Task: estimate the HSEsol result for VRuAuZn (#216).
Answer: volume of the conventional unit cell (16 atoms) 227.6 Å³

Q: What does r2SCAN give for InAl$_{3}$Sb$_{4}$ (#215)?
A: The volume of the conventional unit cell is 246.7 Å³, the number of formula units Z is 1 and the volume per atom is 30.84 Å³.

Task: estimate the PET-OMat-S+D3(BJ) (machine-learned potential) result for NaIrSe$_{2}$ (#166).
Answer: volume of the conventional unit cell (hexagonal axes, 12 atoms) 238.4 Å³ and volume per atom 19.87 Å³

Task: estimate the r2SCAN result for Mg$_{6}$B$_{14}$O$_{26}$(SO$_{4}$) (#146).
Answer: volume of the conventional unit cell (hexagonal axes, 153 atoms) 1362 Å³

Q: What does rigid-ion Morse (force field) give for titanium orthosilicate (#4)?
A: The volume of the conventional unit cell (24 atoms) is 441.0 Å³.

Q: What does r2SCAN give for InAlO3 (C2/m)?
A: The volume of the conventional unit cell is 235.6 Å³ and the number of formula units Z is 4.

Task: estimate the optB88-vdW result for La$_{3}$In$_{4}$Ge (#140).
Answer: volume of the conventional unit cell 923.8 Å³ and number of formula units Z 4

Q: What does PBEsol give for NiO (R-3m)?
A: The volume of the conventional unit cell (hexagonal axes, Z = 3) is 52.45 Å³ and the volume per atom is 8.742 Å³.

Q: What does r2SCAN give for α-tungsten monoboride?
A: The volume of the conventional unit cell is 165.9 Å³ and the number of atoms in the cell is 16.

Q: What does PBEsol give for LaInGe (#194)?
A: The volume of the conventional unit cell (Z = 2) is 151.7 Å³.

Task: estimate the PBE result for AuCd-type MoPt.
Answer: volume of the conventional unit cell (4 atoms) 61.52 Å³

Task: estimate the PW91 result for ordered Ga$_{0.5}$Al$_{0.5}$P (#156).
Answer: volume of the conventional unit cell (12 atoms) 254.4 Å³

Q: What does SevenNet-l3i5+D3(BJ) (machine-learned potential) give for CuP2 (P21/c)?
A: The volume of the conventional unit cell is 183.8 Å³ and the number of formula units Z is 4.

Q: What does OFR2 give for YPd$_{5}$Si (#123)?
A: The volume of the conventional unit cell (7 atoms) is 112.4 Å³.

Task: estimate the PBE result for ordered Mg$_{0.25}$Cd$_{0.5}$Zn$_{0.125}$Hg$_{0.125}$Te (#44).
Answer: volume of the conventional unit cell 1119 Å³, number of atoms in the cell 32 and volume per atom 34.96 Å³

Q: What does rev-vdW-DF2 give for LaFeO3 (P4mm)?
A: The volume of the conventional unit cell is 60.76 Å³, the number of atoms in the cell is 5 and the volume per atom is 12.15 Å³.

Q: What does HSE06 give for BeSnPAs (Cc)?
A: The volume of the conventional unit cell (Z = 4) is 333.7 Å³ and the volume per atom is 20.86 Å³.

Task: estimate the r2SCAN+rVV10 result for SrPt (#63).
Answer: volume of the conventional unit cell 207.4 Å³, number of formula units Z 4 and volume per atom 25.92 Å³

Task: estimate the MACE-MPA-0 (machine-learned potential) result for stannite-type Cu$_{2}$HgSnSe$_{4}$.
Answer: volume of the conventional unit cell 408.7 Å³ and number of atoms in the cell 16

Q: What does MACE-MPA-0 (machine-learned potential) give for CdIn2SnO6 (P-6m2)?
A: The volume of the conventional unit cell (Z = 1) is 144.5 Å³.

Task: estimate the PET-OMat-S (machine-learned potential) result for NbNi2Zn (P4/mmm).
Answer: volume of the conventional unit cell (Z = 1) 52.90 Å³

Task: estimate the r2SCAN result for AlB2-type tungsten diboride.
Answer: volume of the conventional unit cell 26.18 Å³ and number of atoms in the cell 3

Task: estimate the r2SCAN result for ordered Zr$_{3}$In$_{0.75}$Al$_{0.25}$ (#123).
Answer: volume of the conventional unit cell (16 atoms) 351.0 Å³ and volume per atom 21.94 Å³

Task: estimate the r2SCAN+rVV10 result for Y$_{3}$BiThSe$_{5}$ (#65).
Answer: volume of the conventional unit cell 620.6 Å³, number of formula units Z 2 and volume per atom 31.03 Å³

Q: What does PBE give for ordered MgS$_{0.5}$Se$_{0.5}$ (#160)?
A: The volume of the conventional unit cell (hexagonal axes, 12 atoms) is 298.9 Å³.

Q: What does RPBE give for ordered NaMg$_{0.5}$Hg$_{0.5}$ (#194)?
A: The volume of the conventional unit cell (8 atoms) is 233.3 Å³ and the volume per atom is 29.16 Å³.

Task: estimate the WC result for B$_{2}$SbAs (#8).
Answer: volume of the conventional unit cell (24 atoms) 383.9 Å³

Task: estimate the HSE06 result for ordered Hg$_{0.25}$Mg$_{0.75}$O (#115).
Answer: volume of the conventional unit cell 104.8 Å³ and number of atoms in the cell 8

Task: estimate the LDA result for PdIn$_{2}$ (#225).
Answer: volume of the conventional unit cell (Z = 4) 247.0 Å³

Q: What does r2SCAN give for GdSbTe (#129)?
A: The volume of the conventional unit cell is 172.7 Å³ and the number of atoms in the cell is 6.

Q: What does LAK give for Sr$_{2}$Mg$_{3}$ZnP$_{4}$ (#6)?
A: The volume of the conventional unit cell is 227.6 Å³ and the number of formula units Z is 1.

Task: estimate the r2SCAN result for T2-MgAl$_{2}$C$_{2}$ (#164).
Answer: volume of the conventional unit cell (Z = 1) 56.76 Å³